Formula  Symmetry  Method  Result
VW  R-3m  HSE06  unit cell volume (hexagonal axes) 89.52 Å³; number of atoms in the cell 6; volume per atom 14.92 Å³
SbI3Br2Cl6  P-1  r²SCAN+D3(BJ)  unit cell volume (12 atoms) 401.3 Å³
Tl2TeI6  P21/c  LAK  unit cell volume (Z = 2) 799.0 Å³; volume per atom 44.39 Å³
KB2O3F  P-3  r²SCAN  unit cell volume 160.7 Å³; number of atoms in the cell 14; volume per atom 11.48 Å³
CoNiGeSi3  R3m  vdW-DF2  unit cell volume (hexagonal axes, 18 atoms) 267.3 Å³; volume per atom 14.85 Å³
ordered Cd0.4Hg0.4Zn0.2Te  R3m  Stillinger-Weber (force field)  unit cell volume (hexagonal axes) 978.6 Å³; number of atoms in the cell 30
InHfSbS5  P3m1  r²SCAN+rVV10  unit cell volume (8 atoms) 194.9 Å³
Ni8Zn3Ga3Sn10  R3m  OFR2  unit cell volume (hexagonal axes) 1261 Å³; number of formula units Z 3